Crystal & Symmetry & System & Functional & Remark & Result \\
\hline
Ba2ThTiS6 & C2/m & - & r²SCAN+rVV10 & - & electric field gradient Vzz at Ba -4.59 ×10²¹ V/m²; asymmetry parameter of the electric field gradient at Ba 0.74; magnitude of the Ba quadrupole coupling constant 26.2 MHz; highest nuclear quadrupole resonance frequency of barium 14.2 MHz; electric field gradient Vzz at Th 6.16 ×10²¹ V/m²; asymmetry parameter of the electric field gradient at Th 0.73 \\
HgGa4P4Se & R3m & - & GW (G0W0 from r²SCAN) & - & calculated minimum direct energy gap 1.75 eV; Z factor at the valence band edge 0.77; Z_CBM 0.79; calculated SOC-corrected band gap 1.65 eV; calculated direct band gap with SOC 1.65 eV \\
trigonal SiO2(10-10) with an IrSi(011) overlayer & - & - & r²SCAN+rVV10 with HSE06 band edges & this method failed a lab check: a barrier's change between two metals on one substrate & φBn 4.17 eV; φBp 3.70 eV \\
Ca2GdBiO6 & R3 & - & r2SCAN meta-GGA & - & average Bader charge of Ca 1.60 e; average Bader charge of Gd 2.14 e; average Bader charge of Bi 2.57 e; average Bader charge of O -1.32 e \\
RbAu2In3 & P-3m1 & - & r2SCAN meta-GGA & - & ΔHf -0.28 eV per atom \\
LaBi2O4At & P4/mmm & - & r2SCAN meta-GGA & - & first-neighbor distance r(Bi–O) 2.26 Å; first-neighbor distance r(La–O) 2.51 Å; first-neighbor distance r(Bi–At) 3.74 Å \\
Ru2Cu7Al3 & I-4m2 & +3% biaxial strain parallel to (001), zero out-of-plane strain & r2SCAN meta-GGA & - & average nearest-neighbor distance 2.608 Å; min. Cu–1NN distance 2.575 Å; longest center-to-vertex distance in the Cu coordination polyhedron 2.723 Å \\
Nb4InC2As & P-6m2 & - & r2SCAN meta-GGA & - & crystal density 8.02 g/cc; E_hull (compound itself excluded from the hull) 12 meV/atom; E_coh 6.40 eV per atom; D(EF) 0.42 per eV per atom \\
PdGeS2Se & C2/m & (010)-plane biaxial strain: +1.5% & rev-vdW-DF2 & - & average volume per atom 23.1 Å³/atom \\
Sc3Se & Cmcm & - & r2SCAN meta-GGA & - & average volume per atom 21.3 Å³/atom \\
TiCoPd & C2/m & - & r2SCAN meta-GGA & - & 3d-projected local density of states at the Fermi level per eV per titanium atom 0.92; 3d-projected local density of states at the Fermi level per eV per cobalt atom 0.44; 4d-projected local density of states at the Fermi level per eV per palladium atom 0.22 \\
Sr2ZnGe2Si & P63/mmc & - & r2SCAN meta-GGA & - & electric field gradient Vzz at Si 0.05 ×10²¹ V/m²; asymmetry parameter of the electric field gradient at Si 0.00 \\
MnP4O11 & P21/c & - & r²SCAN+U & - & shear modulus G 26.4 GPa; elastic modulus 63.9 GPa; transverse contraction ratio 0.21; crystal density 2.65 g/cc; modulus of hydrostatic compression 33.3 GPa; elastic anisotropy (universal index) 0.77 \\
CaLaCoN2 & Pnma & - & r2SCAN meta-GGA & - & ΔHf -1.04 eV per atom \\
Mn2InN & P63/mmc & - & DFT (PBEsol) & not the ground state & bulk elastic modulus 146 GPa \\
MgWMo2Se6 & Cmcm & - & r²SCAN+rVV10 & - & crystal density 6.99 g/cc; E_hull (compound itself excluded from the hull) 288 meV/atom; E_coh 4.39 eV per atom \\
P-62m SrAs(10-10) on P42/mnm GeO2(110) & - & - & r²SCAN+rVV10 with HSE06 band edges & - & band offset VBM(SrAs) − VBM(GeO2) 3.12 eV; band offset CBM(SrAs) − CBM(GeO2) -0.06 eV \\
CsHS2O7 & P-1 & P_{O} center (site 7 of 7), 1/28 substitution & r2SCAN meta-GGA & - & substitution energy E_sub 3.63 eV \\
KNaWF6 & P-31c & - & r²SCAN+U & - & valence band edge splitting ΔEv between spin channels 3.90 eV; E_CBM(opposite spin) − E_CBM 0.93 eV \\
tetragonal Cu2CdGeSe4 & - & - & BEEF-vdW & - & min. optical phonon freq. at Γ (imag. as negative) 44.62 cm⁻¹ \\
ordered Sn0.3Ge0.5Si0.2O2 & P2 & (150) face & r2SCAN meta-GGA & - & surface energy σ 1.37 J m⁻² \\
GaAl14Ge & Amm2 & - & r2SCAN meta-GGA & - & abs. cross section per particle volume (small sphere in water, 400–700 nm) 2.0 μm²/μm³; abs. cross section per particle volume (small sphere in water, 700–1350 nm) 0.60 μm²/μm³ \\
MgMnPd6 & P4/mmm & - & r2SCAN meta-GGA & - & plasma frequency ωp 4.45 eV; RMS Fermi velocity 3.70 ×10⁵ m/s; ρλ 11.7 ×10⁻¹⁶ Ω m²; ωp,min 3.98 eV; ħω_p (max) 4.67 eV; resistivity scaling figure of merit ρλ for the best axis 10.5 ×10⁻¹⁶ Ω m² \\
C6H11Cl3O2 & P21 & - & r²SCAN+rVV10 & - & ΔHf -0.40 eV per atom \\
ordered Hf0.5Ti0.5F3 & Fm-3m & - & r²SCAN+U & - & crystal density 4.03 g/cc; E_hull (compound itself excluded from the hull) 33 meV/atom \\
SrRhPdSn2 & I-4m2 & - & r2SCAN meta-GGA & - & first-neighbor distance r(Pd–Sn) 2.63 Å; first-neighbor distance r(Rh–Sn) 2.63 Å; first-neighbor distance r(Sr–Sn) 3.58 Å \\
BaZrSiO5 & C2/c & - & r2SCAN meta-GGA & - & crystal density 4.86 g/cc \\
antiperovskite Co3InN & - & - & DFT (PBEsol) & without LO-TO splitting & highest-frequency Γ mode without LO–TO splitting 528 cm⁻¹ \\
Zn2Si2SbAs3 & C2 & (30-1) surface & r²SCAN+rVV10 & - & surface energy σ 0.87 J m⁻² \\
La5Bi4As & Immm & - & SevenNet-0 (machine-learned potential) & - & average volume per atom 35.4 Å³/atom \\
CsNaPtAs2 & C2/c & neutral As vacancy, 30-atom cell, from the pure elements & r²SCAN+D3(BJ)-ATM & doubtful: it includes the strain energy of another functional's geometry & E_form 1.99 eV \\
ZnCdSn2O6 & R3 & - & MACE-MPA-0 (machine-learned potential) & - & polycrystalline transverse sound velocity 3.177 km/s; elastic-constant Debye temperature TD 458.2 K \\